Simulation summary

| Formula | Symmetry | System | Functional | Result |
|---|---|---|---|---|
| C₅OsSe₅ | #15 | - | rVV10 | volume per atom 25.3 Å³/atom |
| (112) Bi₂NiO₄ surface | #130 | nonmagnetic calculation | r²SCAN+U | surface energy 0.66 J/m2 |